Simulation summary

r²SCAN+U run on monoclinic tungstia (space group Cc) finished: magnetic moment = 0.00 μB/formula unit
r²SCAN+rVV10 run on orthorhombic Zn2PCl (space group Pmc2_1) finished: total spin moment = 0.00 μB/formula unit
r²SCAN+U+rVV10 run on monoclinic MnAmI6 (manganese americium iodide) (space group C2/m) finished: net moment per formula unit = 0.00 μB
DFT-LDA run on cubic CrCu4In intermetallic (space group F-43m) (remark: another spin order may be lower) finished: net magnetisation = 3.39 μB per formula unit
r2SCAN meta-GGA run on tetragonal Ti4MoAl4 intermetallic (space group I4/mmm) finished: magnetic moment = 0.00 μB/formula unit
r²SCAN+rVV10 run on CdTe (space group Pm-3n) finished: total spin moment = 0.00 μB per formula unit
r2SCAN meta-GGA run on orthorhombic Sc3MgGeN5 (space group Cmc2_1) finished: magnetic moment = 0.00 μB per formula unit
DFT (PBE) run on monoclinic Cs2LuInBr6 (cesium lutetium indium bromide) (space group P2_1/c) finished: magnetic moment = 0.00 μB/formula unit
r²SCAN+D4 run on triclinic YbNaP2S6 (space group P-1) finished: magnetic moment per formula unit = 0.99 μB
r2SCAN meta-GGA run on tetragonal CoNiPt2 intermetallic (space group P4/mmm) finished: magnetic moment = 3.73 μB/formula unit
r²SCAN+U+rVV10 run on CaCuF4 (space group I4/mcm) finished: magnetic moment = 0.00 μB/formula unit
rVV10 run on hexagonal WTiS2Te2 (space group P-6m2) (remark: doubtful: the cells may be in different spin or electronic states, so their differences needn't come from the stated change) finished: total magnetic moment = 0.30 μB/formula unit
r2SCAN meta-GGA run on orthorhombic Mg4AuHg intermetallic (space group Pmc2_1) finished: total magnetic moment per formula unit = 0.00 Bohr magnetons
r²SCAN+rVV10 run on monoclinic UMoO4 (uranium molybdenum oxide) (space group P2/c) finished: magnetic moment = 4.00 μB/formula unit
r²SCAN+rVV10 run on rhombohedral UHSeS (space group R3m) finished: total magnetic moment = 1.0 μB/formula unit
N12 run on rhombohedral neodymium oxide fluoride (remark: other calculations of this phase find no net moment) finished: magnetic moment per formula unit = 3.0 μB
TPSS run on tetragonal Au2Mn intermetallic (space group I4/mmm) finished: net magnetic moment = 4.07 μB/formula unit
r²SCAN+rVV10 run on tetragonal Ba2MnO4 (barium manganese oxide) (space group I4/mmm) finished: total spin moment = 0.00 μB/formula unit
r2SCAN meta-GGA run on rhombohedral Ca2LuCu4 intermetallic (space group R-3m) finished: total spin moment per formula unit = 0.00 μB
DFT (PBE) run on cubic potassium hexabromopalladate finished: magnetic moment per formula unit = 0.00 μB
r²SCAN+rVV10 run on rhombohedral NiCrO3 (nickel chromium oxide) (space group R32) finished: net magnetic moment = 4.0 μB/formula unit
DFT (PBEsol) run on tetragonal W2FeB2 (tungsten iron boride) (space group P4/mbm) (remark: other calculations of this phase find no net moment) finished: magnetic moment = 1.65 μB per formula unit
r²SCAN+rVV10 run on orthorhombic Sr2Pb intermetallic (space group Pnma) finished: magnetic moment = 0.00 μB/formula unit
DFT (PBEsol) run on MnPt4CoNi3 (space group Imm2) (remark: another spin order may be lower) finished: net moment = 7.97 μB/formula unit